Simulation summary

Within PBEsol, ordered AlP₀.₂₅As₀.₂₅Sb₀.₅ in P4̄m2 is found to have a volume of the conventional unit cell (8 atoms) of 201.4 Å³ and a volume per atom of 25.17 Å³.
Within HSE06, AgLaSrSe₃ in Cmcm is found to have a cell volume (Z = 4) of 667.4 Å³.